Simulation summary

With PBE+U, we obtain for tetragonal HfTiO4 [P-4m2] a cell volume V of 64.81 Å³, a number of atoms in the cell of 6 and a volume per atom of 10.80 Å³.
With GGA-PBE, we obtain for tetragonal GeBiGaSe4 [I-4m2] a cell volume V of 356.3 Å³ and a number of formula units Z of 2.
Calculations on monoclinic Ge5Se7 [C2/m] with GGA-PBEsol yield a cell volume V (24 atoms) of 527.2 Å³.
With MACE-MPA-0 (machine-learned potential), we obtain for tetragonal MgHf4Zr5 [P4/mmm] a cell volume V (Z = 1) of 227.9 Å³ and a volume per atom of 22.79 Å³.
With GGA-PBEsol, we obtain for chalcopyrite CuInSe2 [I-42d] a cell volume V (16 atoms) of 386.1 Å³.
With HSE06+D3, we obtain for monoclinic LiYI4 [P2/m] a cell volume V of 229.9 Å³, a number of formula units Z of 1 and a volume per atom of 38.32 Å³.
With EAM (force field), we obtain for tetragonal Fe2Co3Cu3 [P-4m2] a cell volume V of 92.68 Å³ and a number of atoms in the cell of 8.
Calculations on orthorhombic Y7C2Sb3 [Cmmm] with r²SCAN yield a cell volume V (Z = 2) of 579.6 Å³ and a volume per atom of 24.15 Å³.
Calculations on Mg7ZnO8 [P2/m] with GGA-PBE yield a cell volume V of 154.5 Å³ and a number of formula units Z of 1.
Calculations on tetragonal La2Pt2Pd4B [I4/mmm] with GGA-PBEsol yield a cell volume V of 305.3 Å³ and a number of formula units Z of 2.
With r2SCAN+rVV10, we obtain for monoclinic Cu2CdO4 [P2/c] a cell volume V (14 atoms) of 168.3 Å³.
Calculations on cubic AuInPd [F-43m] with OFR2 yield a cell volume V of 244.6 Å³ and a number of atoms in the cell of 12.
With r²SCAN, we obtain for rhombohedral Ga2N [R-3m] a cell volume V (hexagonal axes, 18 atoms) of 224.1 Å³.
With GGA-PBEsol, we obtain for tetragonal RhPd3Zn4 [P4/mmm] a cell volume V of 108.0 Å³ and a number of formula units Z of 1.
With PET-OMat-S+D3(BJ) (machine-learned potential), we obtain for monoclinic HfSi2N4 [Pm] a cell volume V (Z = 2) of 170.4 Å³.
Calculations on tetragonal Fe2Co3Ni3 [P-4m2] with MACE-MPA-0 (machine-learned potential) yield a cell volume V of 89.97 Å³ and a number of formula units Z of 1.
With BLYP, we obtain for Ba2NbSnO6 [P4/mmm] a cell volume V (Z = 1) of 157.2 Å³ and a volume per atom of 15.72 Å³.
Calculations on PdSbSe [P213] with r²SCAN yield a cell volume V (Z = 4) of 260.8 Å³ and a volume per atom of 21.73 Å³.
Calculations on cubic CaH2 [Fm-3m] with OFR2 yield a cell volume V of 154.2 Å³ and a number of formula units Z of 4.
With optB88-vdW, we obtain for rhombohedral NbSSe [R3m] a cell volume V (hexagonal axes) of 192.8 Å³ and a number of formula units Z of 3.
Calculations on rhombohedral Pb4MgS2Se3 [R-3m] with PET-OMat-S (machine-learned potential) yield a cell volume V (hexagonal axes, 30 atoms) of 808.8 Å³ and a volume per atom of 26.96 Å³.
With r2SCAN+D3(BJ), we obtain for PdCu5Zn6 [Cmmm] a cell volume V of 299.0 Å³ and a number of formula units Z of 2.
With GGA-PBE, we obtain for half-Heusler TiPtSn a cell volume V of 241.9 Å³ and a number of formula units Z of 4.
With PET-OMat-S (machine-learned potential), we obtain for Y3Sc2In3N8 [Cm] a cell volume V of 426.0 Å³, a number of formula units Z of 2 and a volume per atom of 13.31 Å³.
With r²SCAN, we obtain for Ni3AuSn2 [P6/mmm] a cell volume V (Z = 1) of 99.99 Å³.
Calculations on face-centered cubic Al with LDA yield a cell volume V of 62.48 Å³, a number of atoms in the cell of 4 and a volume per atom of 15.62 Å³.
With GGA-PBEsol, we obtain for Mg2TeO5 [Cmcm] a cell volume V of 391.6 Å³, a number of formula units Z of 4 and a volume per atom of 12.24 Å³.
With PBEsol+D3(BJ), we obtain for rhombohedral MgTe [R3m] a cell volume V (hexagonal axes) of 591.8 Å³, a number of formula units Z of 9 and a volume per atom of 32.88 Å³.
With BEEF-vdW, we obtain for trigonal MgCd5S4Te2 [P3m1] a cell volume V of 354.0 Å³ and a number of atoms in the cell of 12.
Calculations on rhombohedral Y2Ta3C5 [R-3m] with GGA-PBE yield a cell volume V (hexagonal axes, 30 atoms) of 382.5 Å³.
With rVV10, we obtain for La4TeSe3At4 [Cm] a cell volume V of 969.6 Å³ and a number of formula units Z of 2.
Calculations on LiPd2Zn [Fm-3m] with PW91 yield a cell volume V of 220.6 Å³, a number of formula units Z of 4 and a volume per atom of 13.79 Å³.